Computed values

Calculations on NaLi2BiO4 (P2/c) with r2SCAN yield a density ρ of 4.93 g/cm³, a decomposition energy (negative if stable) of 100 meV/atom and a cohesive energy of 3.76 eV per atom.
With r2SCAN, we obtain for rutile tin dioxide (P4$_2$/mnm, No. 136) a density ρ of 6.902 g/cm³, a lattice constant a of 4.760 angstrom and a c-axis length of 3.201 angstrom. Measurements on it find a density of 7 g/cm³ (cassiterite, synthetic) and a = 4.737, c = 3.186 Å (rutile, low temperature).
Calculations on Sc2Pt2Sn (P3m1) with r2SCAN yield a density ρ of 9.94 g/cm³, a decomposition energy (negative if stable) of 62 meV/atom and a cohesive energy of 5.67 eV per atom.
With r2SCAN, we obtain for CuAu$_2$Zn (Fm$\bar{3}$m, No. 225) a density ρ of 14.46 g/cm³, a decomposition energy (negative if stable) of -7 meV/atom, a cohesive energy of 3.21 eV per atom and a density of states at the Fermi level of 0.26 per eV per atom.
With r2SCAN, we obtain for FeMoO(PO4) (C2/c) a density ρ of 4.62 g/cm³, a decomposition energy (negative if stable) of 79 meV/atom and a cohesive energy of 5.44 eV per atom.
Calculations on SrO$_2$ (strontium peroxide) (I4/mmm, No. 139) with r2SCAN yield a density ρ of 4.76 g/cm³, a decomposition energy (negative if stable) of 9 meV/atom and a cohesive energy of 4.58 eV per atom. Measurements on SrO2 (I4/mmm) find a density of 4.78 g/cm³ (tetragonal, 298 K).
Calculations on TaFeB (P$\bar{6}$2m, No. 189) (without spin polarization) with PBE yield a density ρ of 12.51 g/cm³, a cohesive energy of 7.06 eV per atom and a density of states at the Fermi level of 0.61 per eV per atom.
Calculations on LiSnP (P6$_3$mc, No. 186) with r2SCAN yield a density ρ of 3.84 g/cm³, a decomposition energy (negative if stable) of 45 meV/atom and a cohesive energy of 3.10 eV per atom.
Calculations on UNi$_2$B$_2$C (I4/mmm, No. 139) with r2SCAN yield a density ρ of 10.01 g/cm³, a decomposition energy (negative if stable) of -19 meV/atom, a cohesive energy of 6.23 eV per atom and a density of states at the Fermi level of 0.79 per eV per atom.
Calculations on WCl$_4$ (tungsten tetrachloride) (C2/m, No. 12) with r2SCAN+rVV10 yield a density ρ of 4.71 g/cm³, a decomposition energy (negative if stable) of -28 meV/atom and a cohesive energy of 3.84 eV per atom. Experimentally, it has a density of 4.624 g/cm³ and a cohesive energy of 3.76 eV per atom (heats of formation).
With r2SCAN, we obtain for YPt$_5$ (P6/mmm, No. 191) a density ρ of 16.22 g/cm³ and a density of states at the Fermi level of 0.68 per eV per atom.
With r2SCAN, we obtain for HgTiO$_3$ (mercury titanate) (R3c, No. 161) a density ρ of 8.54 g/cm³, a decomposition energy (negative if stable) of 70 meV/atom and a cohesive energy of 4.82 eV per atom.
With r2SCAN+U, we obtain for NiFe$_2$TiO$_6$ (R3, No. 146) a density ρ of 5.14 g/cm³ and a decomposition energy (negative if stable) of 47 meV/atom.
With r2SCAN, we obtain for CuO (cupric oxide) (P4$_2$/m, No. 84) a density ρ of 6.61 g/cm³ and a density of states at the Fermi level of 0.08 per eV per atom. Experimentally, CuO (C2/c) has a density of 6.4 g/cm³ (293 to 298 K).
With r2SCAN, we obtain for ScTiFe$_2$ (Fm$\bar{3}$m, No. 225) a density ρ of 5.58 g/cm³, a decomposition energy (negative if stable) of 169 meV/atom, a cohesive energy of 4.52 eV per atom and a density of states at the Fermi level of 1.24 per eV per atom.
With r2SCAN+D4, we obtain for SbSCl (antimony sulfochloride) (Pmc2$_1$, No. 26) a density ρ of 4.07 g/cm³ and a decomposition energy (negative if stable) of 34 meV/atom.
With PBEsol, we obtain for RuOs$_3$Al$_8$ (Immm, No. 71) a density ρ of 8.928 g/cm³, an average nearest-neighbour interatomic distance of 2.595 angstrom, a lattice constant a of 4.453 angstrom, a unit-cell parameter b of 8.327 angstrom, a c-axis length of 8.905 angstrom and a mean Os–neighbor distance (14 nearest neighbors) of 2.788 angstrom.
With r2SCAN, we obtain for Zr$_2$CN (R$\bar{3}$m, No. 166) a density ρ of 6.88 g/cm³, a cohesive energy of 7.47 eV per atom and a density of states at the Fermi level of 0.25 per eV per atom.
With r2SCAN, we obtain for Li$_2$MnAgP$_2$ (I$\bar{4}$2d, No. 122) a density ρ of 4.03 g/cm³, a decomposition energy (negative if stable) of 61 meV/atom, a cohesive energy of 3.20 eV per atom and a density of states at the Fermi level of 0.23 per eV per atom.
With r2SCAN, we obtain for HfTaFe$_4$ (P6$_3$mc, No. 186) a density ρ of 11.52 g/cm³, a decomposition energy (negative if stable) of 19 meV/atom, a cohesive energy of 5.65 eV per atom and a density of states at the Fermi level of 0.52 per eV per atom.
With PBEsol, we obtain for CdHgTe2 (P-4m2) a density ρ of 6.850 g/cm³, an average nearest-neighbour interatomic distance of 2.815 angstrom, a mean Cd–neighbor distance (4 nearest neighbors) of 2.813 angstrom and a mean Hg–neighbor distance (4 nearest neighbors) of 2.822 angstrom.
Calculations on TiTaGe$_4$ (F222, No. 22) with PBE yield a density ρ of 8.833 g/cm³, an average nearest-neighbour interatomic distance of 2.647 angstrom, a lattice constant a of 5.062 angstrom, a unit-cell parameter b of 8.699 angstrom, a c-axis length of 8.868 angstrom and a mean distance d$_{avg}$ of the 10 nearest atoms from the Ta site of 2.813 angstrom.
With PBEsol, we obtain for Ho$_2$ThMgAs$_4$ (P4/mmm, No. 123) a density ρ of 7.63 g/cm³ and a density of states at the Fermi level of 0.22 per eV per atom.
Calculations on Pb$_2$Bi$_2$O$_4$S (P2/m, No. 10) with rev-vdW-DF2 yield a density ρ of 7.81 g/cm³.
With PBE, we obtain for K2ZrSe3 (Cmc21) a density ρ of 3.34 g/cm³ and a cohesive energy of 4.00 eV per atom.
Calculations on BiMnTeO$_6$ (C2/c, No. 15) with r2SCAN+U yield a density ρ of 6.90 g/cm³.
Calculations on NbMoTe2I2 (Imm2) with r2SCAN+rVV10 yield a density ρ of 6.84 g/cm³, a decomposition energy (negative if stable) of 66 meV/atom and a cohesive energy of 3.89 eV per atom.
Calculations on Li$_2$BaS$_2$ (I4/mmm, No. 139) (without spin polarization) with PBE yield a density ρ of 3.50 g/cm³ and a cohesive energy of 3.88 eV per atom.
With r2SCAN+rVV10, we obtain for Ba$_2$MgBe$_3$P$_4$ (C222, No. 21) a density ρ of 3.84 g/cm³, a decomposition energy (negative if stable) of 57 meV/atom and a cohesive energy of 4.10 eV per atom.
With r2SCAN, we obtain for KCuF$_4$ (P2$_1$/c, No. 14) a density ρ of 3.65 g/cm³, a decomposition energy (negative if stable) of 6 meV/atom and a cohesive energy of 3.57 eV per atom.
With r2SCAN+rVV10, we obtain for cubic perovskite RbMgF3 (Pm-3m) a density ρ of 4.20 g/cm³, a decomposition energy (negative if stable) of -21 meV/atom and a cohesive energy of 4.66 eV per atom.
With r2SCAN+rVV10, we obtain for La$_2$TiN$_2$S$_2$ (Fmm2, No. 42) a density ρ of 5.66 g/cm³, a decomposition energy (negative if stable) of -39 meV/atom and a cohesive energy of 6.36 eV per atom.